First-principles data

AsO$_{10}$V$_3$ (P$\bar{4}$, tetragonal), along: 0 0 1
functional: r²SCAN+U
ideal tensile strength along the c axis: 1.60 GPa
critical tensile strain ε$_c$ at peak stress: 12 %